crystal, space group, theory, electron mass in the lightest direction [mₑ], electron mass in the heaviest direction [mₑ], electrons' distance to the next band at their edge [eV], "electrons' least distance to the next band, among the states near their edge [eV]", distance from the electrons' edge to the other spin's [eV], hole mass in the lightest direction [mₑ]
ScIn5Se3S6, P6_3cm, r2SCAN+rVV10, 0.35, 2.34, 0.12, 0.00, 0.00, 0.35